First-principles data

## CsNaS [P4/nmm]
r2SCAN+rVV10 results
mh* (ab plane): 1.7 m_0
c-axis hole effective mass: 3.6 m_0

## monoclinic Na3Ca2NbS6 [C2/m, no. 12]
r2SCAN results
hole mass along the a-axis: 0.80 m_0
hole effective mass along the b axis: 0.86 m_0
hole effective mass perpendicular to the ab plane: 2.5 m_0

## kesterite CZGeS [I-4, no. 82]
r2SCAN results
mh* (ab plane): 1.0 m_0
c-axis hole effective mass: 0.80 m_0

## monoclinic Ba6Bi2SbAs [P2_1/c, no. 14]
r2SCAN+rVV10 results
hole effective mass along the b axis: 2.8 m_0
mh* (7° from c): 3.2 m_0
m* of holes at 7° from the normal to (100): 4.1 m_0

## trigonal Rb3TmNb2O8 [P-3m1, no. 164]
r2SCAN results
mh* (ab plane): 3.8 m_0
c-axis hole effective mass: 3.7 m_0

## Li2NiSiO4 [Pc]
r2SCAN+U results
hole effective mass along the b axis: 8.1 m_0
m* of holes at 16° from the normal to (100): 8.9 m_0
mh* (16° from c): 14 m_0

## monoclinic Li3GaH6 [P2_1/c, no. 14]
r2SCAN results
mh* (11° from c): 1.2 m_0
hole effective mass along the b axis: 2.6 m_0
m* of holes at 11° from the normal to (100): 4.5 m_0

## rhombohedral TlCeIn2I6 [R3, no. 146]
r2SCAN+U results
mh* (ab plane): 0.96 m_0
c-axis hole effective mass: 2.4 m_0

## Y2In2SeS3 [P3m1]
r2SCAN+rVV10 results
mh* (ab plane): 0.52 m_0
c-axis hole effective mass: 0.18 m_0

## monoclinic Ca3SiN3H [C2/c, no. 15]
r2SCAN results
mh* at 34° from [10−1]: 2.9 m_0
mh* at 21° from [101]: 8.2 m_0
hole effective mass along the b axis: 10 m_0

## orthorhombic KNOF2 [Pnma, no. 62]
r2SCAN results
hole effective mass along the b axis: 13 m_0
c-axis hole effective mass: 18 m_0

## orthorhombic NaH2SI [Pmma, no. 51]
r2SCAN+rVV10 results
c-axis hole effective mass: 1.5 m_0
hole effective mass along the b axis: 1.5 m_0
hole mass along the a-axis: 3.9 m_0

## trigonal TlSrIO6 [P-31c, no. 163]
r2SCAN results
mh* (ab plane): 11 m_0
c-axis hole effective mass: 11 m_0

## Pm5SmN6 [C2/m]
r2SCAN results
effective hole mass along a direction tilted 9° from the normal to the a–b plane: 0.47 m_0
hole effective mass perpendicular to that direction: 0.48 m_0

## trigonal Cd5TeS4 [P3m1, no. 156]
r2SCAN+rVV10 results
mh* (ab plane): 0.49 m_0

## monoclinic Tl2Ag2ZrSe4 [C2/m, no. 12]
r2SCAN+rVV10 results
hole effective mass along the b axis: 0.46 m_0
m* of holes at 10° from the normal to (100): 0.53 m_0
mh* (10° from c): 1.1 m_0

## monoclinic La3Co2O9 [Cc, no. 9]
r2SCAN+U results
mh* (12° from c): 14 m_0
m* of holes at 12° from the normal to (100): 29 m_0
hole effective mass along the b axis: 38 m_0

## monoclinic La(SeH)2Cl [P2_1/m, no. 11]
r2SCAN results
hole effective mass along the b axis: 0.49 m_0
effective hole mass along a direction tilted 16° from the normal to the a–b plane: 1.1 m_0
hole eff. mass (16° from a): 2.7 m_0

## monoclinic Tb5As2O10Cl [C2/m, no. 12]
r2SCAN results
hole eff. mass (16° from a): 3.1 m_0
effective hole mass along a direction tilted 16° from the normal to the a–b plane: 6.3 m_0
hole effective mass along the b axis: 11 m_0

## orthorhombic Ag2SnTeS2 [Imm2, no. 44]
r2SCAN+rVV10 results
hole mass along the a-axis: 0.20 m_0
c-axis hole effective mass: 0.72 m_0
hole effective mass along the b axis: 17 m_0

## tetragonal BaPr2PdO5 [P4/mbm, no. 127]
r2SCAN results
mh* (ab plane): 5.2 m_0
c-axis hole effective mass: 2.5 m_0

## triclinic CaMoON2 [P1, no. 1]
r2SCAN results
m* of holes at 16° from the normal to (100): 0.75 m_0
mh* at 28° from [01−1]: 0.96 m_0
mh* at 3° from [111]: 21 m_0

## monoclinic Sr2Mn(PO4)(P2O7) [P2_1/c, no. 14]
r2SCAN+U results
hole mass along the a-axis: 1.5 m_0
hole effective mass along the b axis: 47 m_0

## monoclinic CeU2O7 [C2/m, no. 12]
r2SCAN+U results
hole effective mass along the b axis: 2.5 m_0
hole mass along the a-axis: 6.7 m_0